DFT-PBEsol predicts that YLuB4C4 (space group P4/m) has a unit cell volume (Z = 1) of 97.24 Å³.

GFN1-xTB (tight binding) gives CuPt-type In0.5Ga0.5P a unit cell volume (hexagonal axes) of 289.4 Å³, a number of atoms in the cell of 12 and a volume per atom of 24.12 Å³.

rev-vdW-DF2 predicts that SnGe5 (space group Imm2) has a unit cell volume of 313.5 Å³ and a number of formula units Z of 2.

DFT (LDA) predicts that CdBr2 (cadmium dibromide) (space group P-3m1) has a unit cell volume of 233.2 Å³ and a number of formula units Z of 3.

DFT-r2SCAN gives AlPtNiZn (space group I-4m2) a unit cell volume (8 atoms) of 104.2 Å³.

DFT-PBEsol predicts that BaMnNiP2 (space group I-4m2) has a unit cell volume (10 atoms) of 174.8 Å³.

optB88-vdW predicts that Ta5Ru3 (space group Cmmm) has a unit cell volume (Z = 2) of 261.2 Å³.

N12 gives CsLaSTe (space group R3m) a unit cell volume (hexagonal axes, 12 atoms) of 440.8 Å³.

r2SCAN+D3(BJ)-ATM gives Mg2Y3Ag (space group P4/mmm) a unit cell volume (Z = 1) of 155.2 Å³.

B3PW91 predicts that Ga4AsSb3 (space group I-42m) has a unit cell volume of 439.7 Å³ and a number of formula units Z of 2.

PBEsol0 predicts that Pb2GeO4 (lead orthogermanate) (space group Fddd) has a unit cell volume (56 atoms) of 890.0 Å³.

DFT-HSE06 predicts that Ta2Nb3Ni (space group R-3m) has a unit cell volume (hexagonal axes) of 306.4 Å³, a number of formula units Z of 3 and a volume per atom of 17.02 Å³.